Calculated properties

Crystal  Symmetry  Case  measured  Theory  Remark  Result
Cu₃VS₄(110)/ZnTe(110)  -  -  -  r2SCAN+rVV10  -  d_min (film–substrate) 2.37 Å
AlAu₂CaMg  No. 119  -  -  HSEsol  -  theoretical Eg 0.0 eV
Cs2UO2(NO3)4  P21/c  (111) surface  -  r2SCAN+rVV10  -  surface ionisation energy 6.9 eV
Cl₂Cs₂I₄Zr  No. 12  -  -  DFT-r2SCAN  -  Eg (r2SCAN, no SOC) 2.30 eV
AlAuLu  No. 189  Au vacancy migration, path: the easiest that leads in all three directions  -  r2SCAN on a learned potential's paths  -  energy barrier for 3D migration 3.95 eV
AgAu₃S₂  No. 166  -  -  r2SCAN+rVV10  -  bulk modulus B 47 GPa
TaAlGe  Fdd2  -  -  DFT-r2SCAN  -  bulk modulus B 159 GPa
Hf₂O₅Sn  No. 14  -  -  DFT-r2SCAN  -  volume 14 Å³ per atom
MnP-type AsCr  -  -  AsCr (zincblende, F-43m): saturation moment per atom 1.5 μB (film, 300 K, epitaxial on GaAs(001), field in plane, SQUID magnetometry)  DFT-HSE06  in its own antiferromagnetic order  net magnetization 0.0 Bohr magnetons per atom
Au₂Ga₃Mg₂  No. 12  -  -  DFT-r2SCAN  -  bulk resistivity times mean free path along the axis where the product is largest 15.8 ×10⁻¹⁶ Ω m²
C₅H₇AgO₂  No. 14  -  -  r2SCAN+rVV10  -  nearest-neighbour bond length d(H–C) 1.09 Å; nearest-neighbour bond length d(C–O) 1.26 Å; minimum C–C interatomic distance 1.35 Å; nearest-neighbour bond length d(Ag–O) 2.22 Å
Sb₂V₃  No. 12  -  -  DFT-r2SCAN  -  V 3d electron count per atom (filled states) 4.0; occupied V 3d band center relative to the Fermi level -1.82 eV; Sb 5s electron count per atom (filled states) 1.6; occupied Sb 5s band center relative to the Fermi level -10.29 eV; Sb 5p electron count per atom (filled states) 3.7; occupied Sb 5p band center relative to the Fermi level -3.73 eV
Zn2GeO4  R-3  -  a = 14.233, c = 9.526 Å (undoped, XRD Rietveld refinement)  BLYP  -  lattice constant a 14.584 Å; c 9.744 Å
CuMg₂Sr  No. 63  -  -  BEEF-vdW  doubtful: it includes the strain energy of another functional's geometry  ΔEf -0.1 eV/atom
RbAu2SbSe4  I222  -  -  r2SCAN+rVV10  -  hole mass along the b-axis 0.37 m_e; hole mass parallel to the c-axis 0.61 m_e; hole effective mass along a 2.0 m_e
CaOs4Si2  Cmmm  -  -  DFT-r2SCAN  -  theoretical Eg 0.0 eV